DFT results

- Ag7Zn2Ga2 in Imm2: r2SCAN intensity reflection coefficient at 450 nm 64 %, intensity reflection coefficient at 550 nm 69 %, intensity reflection coefficient at 633 nm 78 %, intensity reflection coefficient at 650 nm 79 %
- HfZr2IrAg2Al3 in No. 38: r2SCAN intensity reflection coefficient at 450 nm 48 %, intensity reflection coefficient at 550 nm 46 %, intensity reflection coefficient at 633 nm 48 %, intensity reflection coefficient at 650 nm 50 %
- Sc4SbN2S in No. 187: r2SCAN intensity reflection coefficient at 450 nm 33 %, intensity reflection coefficient at 550 nm 50 %, intensity reflection coefficient at 633 nm 56 %, intensity reflection coefficient at 650 nm 56 %
- Zr3Au2Al in No. 227: r2SCAN intensity reflection coefficient at 450 nm 45 %, intensity reflection coefficient at 550 nm 53 %, intensity reflection coefficient at 633 nm 59 %, intensity reflection coefficient at 650 nm 59 %
- ZrAl3 in Pmmn: r2SCAN intensity reflection coefficient at 450 nm 57 %, intensity reflection coefficient at 550 nm 53 %, intensity reflection coefficient at 633 nm 52 %, intensity reflection coefficient at 650 nm 53 %
- Y3Au2Sn4 in No. 12: r2SCAN intensity reflection coefficient at 450 nm 48 %, intensity reflection coefficient at 550 nm 47 %, intensity reflection coefficient at 633 nm 47 %, intensity reflection coefficient at 650 nm 46 %
- BaGe2Te4 in No. 87: r²SCAN+rVV10 intensity reflection coefficient at 450 nm 39 %, intensity reflection coefficient at 550 nm 37 %, intensity reflection coefficient at 633 nm 32 %, intensity reflection coefficient at 650 nm 32 %
- LaMg2In in P4/mmm: r2SCAN intensity reflection coefficient at 450 nm 55 %, intensity reflection coefficient at 550 nm 65 %, intensity reflection coefficient at 633 nm 65 %, intensity reflection coefficient at 650 nm 64 %
- CaNiIn6 in No. 123: r2SCAN intensity reflection coefficient at 450 nm 69 %, intensity reflection coefficient at 550 nm 67 %, intensity reflection coefficient at 633 nm 63 %, intensity reflection coefficient at 650 nm 62 %
- ErIrGe in No. 62: r2SCAN intensity reflection coefficient at 450 nm 41 %, intensity reflection coefficient at 550 nm 42 %, intensity reflection coefficient at 633 nm 42 %, intensity reflection coefficient at 650 nm 43 %
- Hf2TaRu5Si2 in No. 127: r2SCAN intensity reflection coefficient at 450 nm 55 %, intensity reflection coefficient at 550 nm 54 %, intensity reflection coefficient at 633 nm 52 %, intensity reflection coefficient at 650 nm 51 %
- La2Mg3Ga2 in No. 12: r2SCAN intensity reflection coefficient at 450 nm 59 %, intensity reflection coefficient at 550 nm 62 %, intensity reflection coefficient at 633 nm 60 %, intensity reflection coefficient at 650 nm 60 %